{"compound": "SnPbPBr", "space_group": "#10", "method": "PBE", "unit cell volume (8 atoms) [Å³]": 232.4}
{"compound": "K6U2Mo4O21 (potassium uranium molybdenum oxide)", "space_group": "#2", "method": "r²SCAN+rVV10", "cell volume [Å³]": 581.5, "number of atoms in the cell": 33}
{"compound": "Sb3Te2", "space_group": "#166", "method": "r²SCAN+rVV10", "unit cell volume (hexagonal axes, 15 atoms) [Å³]": 468.6, "volume per atom [Å³]": 31.24}
{"compound": "Pt-Be-Zn compound PtBeZn", "space_group": "#194", "method": "r2SCAN", "unit-cell volume [Å³]": 74.22, "number of atoms in the cell": 6}
{"compound": "C40 VSi2", "space_group": "#180", "method": "PET-OMAD-S (machine-learned potential)", "conventional cell volume (9 atoms) [Å³]": 112.0}
{"compound": "Ti3WCo2Ge3 (titanium tungsten cobalt germanide)", "space_group": "#38", "method": "r2SCAN", "unit cell volume [Å³]": 256.3, "number of atoms in the cell": 18}
{"compound": "NaIrF6 (sodium iridium fluoride)", "space_group": "#148", "method": "PBEsol", "remark": "doubtful: two programs disagree under PBEsol", "volume of the unit cell (hexagonal axes) [Å³]": 390.8, "number of atoms in the cell": 24, "volume per atom [Å³]": 16.28}
{"compound": "CaCu2Pt3", "space_group": "Cmmm", "method": "r2SCAN", "cell volume [Å³]": 200.7, "number of formula units Z": 2}
{"compound": "SnSiO4", "space_group": "#65", "method": "vdW-DF-cx", "unit-cell volume [Å³]": 122.8, "number of atoms in the cell": 12}
{"compound": "CsBS6", "space_group": "#31", "method": "r²SCAN+rVV10", "volume of the unit cell (16 atoms) [Å³]": 438.4, "volume per atom [Å³]": 27.40}
{"compound": "HgAs2O6", "space_group": "#162", "method": "vdW-DF", "unit cell volume [Å³]": 115.0, "number of atoms in the cell": 9, "volume per atom [Å³]": 12.78}
{"compound": "ZnSn4Se5 (zinc tin selenide)", "space_group": "#79", "method": "PET-MAD-S 1.6 (machine-learned potential)", "unit cell volume [Å³]": 528.9, "number of atoms in the cell": 20}
{"compound": "LaRu2P2", "space_group": "I4/mmm", "method": "PET-OMat-S (machine-learned potential)", "conventional cell volume [Å³]": 178.0, "number of atoms in the cell": 10}
{"compound": "HfPt2Zn", "space_group": "I4/mmm", "method": "r2SCAN", "unit cell volume (8 atoms) [Å³]": 127.0}
{"compound": "Mg3CuGa2Al3", "space_group": "P-62m", "method": "r2SCAN", "unit cell volume (9 atoms) [Å³]": 155.9, "volume per atom [Å³]": 17.32}
{"compound": "La2ScNbO7", "space_group": "Ama2", "method": "MACE-MPA-0 (machine-learned potential)", "cell volume V (44 atoms) [Å³]": 626.4}